{"compound": "hexagonal vanadium diselenide (VSe2)", "space_group": "P-6m2", "method": "r2SCAN+rVV10", "magnetic moment [μB per formula unit]": 0.00}
{"compound": "tetragonal Pb2Hg2Ba", "space_group": "I4/mmm", "method": "r2SCAN", "total magnetic moment [μB/formula unit]": 0.00}